DFT results

C15H10N4O2 in No. 2 was studied in r²SCAN+rVV10, where its electron mass (at 5° from [1−10]) equals 3.4 m_e and its electron mass (at 15° from [110]) equals 38 m_e.